First-principles data

Compound & Method & Volumetric mass density [g cm⁻³] \\
\hline
perovskite VErO3 & r2SCAN+U & 8.05 \\